DFT results

[DFT (PBE)] WRuP [Pnma]: net magnetic moment = 0.00 μB/formula unit
[DFT (r2SCAN)] Fe5Co3 [R-3m, #166]: net magnetic moment = 19.09 μB per formula unit
[DFT (r2SCAN)] Sc3ThZrCN4 [Cm, #8]: total spin moment = 0.00 μB per formula unit
[DFT (r2SCAN)] Ta3AlC [Cmcm, #63]: total spin moment per formula unit = 0.00 μB
[hybrid DFT (HSE06)] PtIrNi [P3m1, #156] (remark: another spin order may be lower): magnetic moment = 2.45 μB/formula unit
[DFT (PBE)] L12 Fe3Ni [Pm-3m, #221]: magnetic moment = 8.3 μB/formula unit
[DFT (PBEsol)] La2AgPd5S8 [Pmmm, #47]: net moment = 0.00 μB per formula unit
[DFT (r2SCAN)] Ti9MoN10 [P4/m, #83]: net magnetic moment = 0.00 μB/formula unit
[r2SCANh] LiLu2NbO6 [R3]: magnetic moment = 0.00 μB per formula unit
[DFT (r2SCAN)] Na3Mo4O13 [Fmm2]: total spin moment per formula unit = 0.00 μB
[DFT (r2SCAN)] Mn2Rh [I4/mmm, #139]: net magnetic moment per formula unit = 0.00 μB
[DFT (r2SCAN)] WCr [Imma]: total spin moment = 0.00 μB per formula unit